Calculated properties

formula & space group & method & result \\
\hline
GeHfO3 & Pm-3m, No. 221 & DFT-PBE & volume of the unit cell (5 atoms) 68.68 Å³ \\
CuBiS2 & I-42d, No. 122 & vdW-DF & volume of the unit cell (Z = 4) 431.6 Å³ \\
CmCdO2 & P4/mmm, No. 123 & DFT-r2SCAN & volume of the unit cell (4 atoms) 60.91 Å³ \\
LaCl2F & P63/mmc & optB86b-vdW & volume of the unit cell 190.6 Å³; number of formula units Z 2 \\